First-principles data

Task: estimate the r2SCAN result for a vanadium dopant on a tin site in HfSnO4 (space group P-4m2) (1/4 substitution).
Answer: total spin moment ms of the cell 0.999 Bohr magnetons and largest atomic spin magnetic moment 0.965 Bohr magnetons

Task: estimate the PBEsol result for ScGaAlN3 (space group I4mm) (remark: doubtful).
Answer: CBM effective mass 0.24 m_e